Computed values

CoPS in Pca21 was studied in DD-RSH-CAM, where its calculated excess of the least direct gap over the band gap by DD-RSH-CAM equals 0.41 eV.

CsTl7(TeO3)4 in P1 was studied in DD-RSH-CAM with spin-orbit coupling, where its calculated excess of the least direct gap over the band gap by DD-RSH-CAM equals 0.03 eV.

wurtzite zinc sulphide in P6$_3$mc, no. 186 was studied in DD-RSH-CAM with spin-orbit coupling, where its calculated excess of the least direct gap over the band gap by DD-RSH-CAM equals 0.00 eV.

Within DD-RSH-CAM with spin-orbit coupling, orthorhombic lead(II) bromide is found to have a calculated excess of the least direct gap over the band gap by DD-RSH-CAM of 0.09 eV.

Within DD-RSH-CAM with spin-orbit coupling, Zn2GeSiAs4 in P2221 is found to have a calculated excess of the least direct gap over the band gap by DD-RSH-CAM of 0.04 eV.

cristobalite-type boron phosphate was studied in DD-RSH-CAM, where its calculated excess of the least direct gap over the band gap by DD-RSH-CAM equals 0.26 eV.

Within DD-RSH-CAM with spin-orbit coupling, tetragonal GaAgGeSe$_4$ in I$\bar{4}$, no. 82 is found to have a calculated excess of the least direct gap over the band gap by DD-RSH-CAM of 0.00 eV.

Within DD-RSH-CAM with spin-orbit coupling, tetragonal ordered Mg$_{0.5}$Hg$_{0.5}$Se in P$\bar{4}$m2, no. 115 is found to have a calculated excess of the least direct gap over the band gap by DD-RSH-CAM of 0.00 eV.

Ca3AsBr3 in Pm-3m was studied in DD-RSH-CAM with spin-orbit coupling, where its calculated excess of the least direct gap over the band gap by DD-RSH-CAM equals 0.00 eV.

Within DD-RSH-CAM with spin-orbit coupling, stibnite antimony sulfide is found to have a calculated excess of the least direct gap over the band gap by DD-RSH-CAM of 0.08 eV.

Within DD-RSH-CAM with spin-orbit coupling, Ba2AsCl in P63/mmc is found to have a calculated excess of the least direct gap over the band gap by DD-RSH-CAM of 0.07 eV.

CsAgCdSe2 in Cmme was studied in DD-RSH-CAM with spin-orbit coupling, where its calculated excess of the least direct gap over the band gap by DD-RSH-CAM equals 0.35 eV.